PET-MAD gives an YCu2O4(111) slab [C2/c, No. 15] a ΔE_ads of undissociated H2 (relaxed and computed with an ML potential) of -0.40 eV.